DFT results

KMn(SO4)2 (space group P-1)
functional: r2SCAN+SOC
MAE per unit volume: 0.67 MJ/m³
magnetocrystalline anisotropy energy: 0.68 meV per magnetic atom
magnetocrystalline anisotropy field μ₀H_A: 5.9 T
κ (magnetic hardness): 3.22
theoretical limit of the magnetic energy product (BH)_max: 16 kJ/m³
spin-only saturation magnetization μ₀M_s: 0.28 T

NaSrHfSbO6 (space group F-43m)
functional: Meep, on r2SCAN with the gap of HSE06
wire-grid polarisation extinction ratio for 193 nm light: 1.9 dB
wire-grid polarizer transmittance at 193 nm: 85 %

zirconium(II) oxide (space group P-62m), constrained to the TiO lattice
functional: r²SCAN
average nearest-neighbor distance ⟨dNN⟩: 2.052 Å
mean first-shell distance at the Zr site: 2.071 Å

MnCrAl (space group P4/nmm)
functional: r²SCAN
density of states N(E) averaged over approximately EF ± 0.2 eV: 0.784 states/eV per atom
Voigt–Reuss–Hill shear modulus: 135.8 GPa
aggregate Young's modulus Y (VRH): 335.2 GPa
elastic constant C11: 382.7 GPa
elastic constant C12: 116.2 GPa
elastic constant C13: 144.2 GPa